Calculated properties

| Compound | Symmetry | Method | Result |
|---|---|---|---|
| rhombohedral LiAlS2 | R-3m | r²SCAN | conventional cell volume (hexagonal axes) 190.8 Å³; number of atoms in the cell 12; volume per atom 15.90 Å³ |
| cubic SrHfO3 | Pm-3m | PBEsol | unit cell volume 68.57 Å³; number of atoms in the cell 5 |
| OsSn | P213 | WC | unit cell volume 137.8 Å³; number of atoms in the cell 8 |
| Cr2WSe5 | P312 | r2SCAN+rVV10 | unit cell volume 679.4 Å³; number of formula units Z 4 |
| alpha-Ti | P63/mmc | r²SCAN | conventional cell volume 34.72 Å³; number of atoms in the cell 2 |
| tetragonal K2MnSe2O7 | P-421m | PBE+U | conventional cell volume (24 atoms) 450.5 Å³ |
| monoclinic Li2CuRhO4 | P2/m | r2SCAN+U | unit-cell volume (Z = 1) 74.40 Å³; volume per atom 9.300 Å³ |
| monoclinic KBaCaYTe4 | P2/m | r2SCAN+rVV10 | unit-cell volume 289.4 Å³; number of atoms in the cell 8 |
| Ti3In2Al | P4/mmm | r²SCAN | unit cell volume (Z = 1) 107.8 Å³ |
| tetragonal Ru2CuZn | P4mm | rev-vdW-DF2 | conventional cell volume (4 atoms) 52.48 Å³ |
| fcc Cu | - | PBE+D3(BJ) | unit-cell volume (4 atoms) 45.01 Å³ |
| PbSrSc4O8 | P-31m | r²SCAN | volume of the unit cell 232.0 Å³; number of atoms in the cell 14 |
| tetragonal NbPd2 | I4/mmm | TM | unit-cell volume (6 atoms) 94.32 Å³ |
| tetragonal ZnFeSnO4 | P4122 | r2SCAN+U | cell volume V 329.0 Å³; number of formula units Z 4 |
| monoclinic HgCdS2 | C2/c | r2SCAN+rVV10 | volume of the conventional unit cell 370.6 Å³; number of formula units Z 4 |
| Fe2CoGa | Fm-3m | MACE-MPA-0 (machine-learned potential) | cell volume (Z = 4) 196.8 Å³ |